Calculated properties

crystal  symmetry  case  functional  remark  result
Ga2Al4P5As  Cm  Sn on the Al site (site 3 of 4), site fraction 1/12  PBEsol+D3(BJ)  doubtful: it includes the strain energy of another functional's geometry  substitution energy 1.68 eV
WTc4Si3  I4/mcm  (112) surface  DFT-r2SCAN  -  work function 4.64 eV